## single-layer WSe2 in contact with PtTe2
r2SCAN+rVV10 with HSE06 band edges results
remark: this method failed a lab check: a barrier's change between two contacts, against spectra
barrier height Φ_Bn: 0.878 eV
barrier height Φ_Bp: 0.871 eV

## amorphous Zr0.8Ca0.2O1.8/4H-SiC interface
r2SCAN with hybrid band edges results
remark: a learned potential made the glass; this method failed a lab check: barrier for electrons
conduction band offset ΔE_c (positive if lower in 4H-SiC): 0.526 eV

## monolayer MoSSe (Se side down) on TiN(100)
r2SCAN+rVV10 with HSE06 band edges results
remark: this method failed a lab check: a barrier's change between two contacts, against spectra
barrier height Φ_Bn: 0.267 eV
barrier height Φ_Bp: 1.68 eV

## Ti in place of Ni at the interface of NiGe(001) on Ge(001), 1.03×10¹⁴ per cm²
r2SCAN meta-GGA results
remark: the Fermi level reaches a band edge; an idealized interface; this method failed its lab check
barrier height for electrons (Φ_B,n): 0.36 eV
barrier height for hole injection from the contact: -0.01 eV

## V3Ir on F-terminated diamond(001)
r2SCAN with HSE06 band edges results
remark: this method failed its lab check
barrier height Φ_Bn: 0.83 eV
barrier height Φ_Bp: 4.47 eV

## monolayer SnSe on W(100)
r2SCAN+rVV10 with HSE06 band edges results
remark: the sheet didn't stay whole; this method failed a lab check: a barrier's change between two contacts, against spectra
barrier height Φ_Bn: 0.779 eV
barrier height Φ_Bp: 0.767 eV

## Ti3Rh5 contact on Ge(110)
r2SCAN with HSE06 band edges results
remark: this method failed its lab check
barrier height Φ_Bn: 0.54 eV
barrier height Φ_Bp: 0.11 eV

## TiC(100) deposited on SiO2(001) (I-42d)
r2SCAN+rVV10 with HSE06 band edges results
remark: this method failed a lab check: a barrier's change between two metals on one substrate
barrier height Φ_Bn: 3.97 eV
barrier height Φ_Bp: 3.85 eV

## MoNi3 on diamond(001)
r2SCAN with HSE06 band edges results
remark: this method failed its lab check
barrier height Φ_Bn: 4.30 eV
barrier height Φ_Bp: 1.00 eV

## Sb(0001)/YF3(010) (β-YF3 type)
r2SCAN+rVV10 with HSE06 band edges results
barrier height Φ_Bn: 3.95 eV

## Ti(10-10) deposited on SiC2N4(100)
r2SCAN+rVV10 with HSE06 band edges results
remark: this method failed a lab check: a barrier's change between two metals on one substrate
barrier height Φ_Bn: 2.59 eV
barrier height Φ_Bp: 2.98 eV

## P42/mnm IrO2(110) on P4mm PbTiO3(100)
r2SCAN+rVV10 with HSE06 band edges results
remark: this method failed a lab check: a barrier's change between two metals on one substrate
barrier height Φ_Bn: 1.57 eV
barrier height Φ_Bp: 1.28 eV